Calculated properties

1. BaMnGeS4 (Fdd2): r2SCAN+rVV10 magnetic moment per formula unit 0.00 μB
2. La2Co2Al (P4/mbm): PBE magnetic moment per formula unit 0.23 μB
3. LiMoO2 (P-1): r2SCAN magnetic moment per formula unit 0.00 μB
4. In7CrAs8S32 (C2): r2SCAN+rVV10 (remark: the magnetic order is undecided) magnetic moment per formula unit 3.00 μB
5. Ti5Te4 (I4/m): r2SCAN magnetic moment per formula unit 0.00 μB
6. CeCoIn5 (P4/mmm): BLYP (remark: in its own antiferromagnetic order) magnetic moment per formula unit 0.00 μB
7. NbTiO4 (P4/mmm): WC (remark: another spin order may be lower) magnetic moment per formula unit 0.97 μB
8. Gd3GaO6 (Cmc21): r2SCAN+rVV10 (remark: the magnetic order is undecided) magnetic moment per formula unit 0.00 μB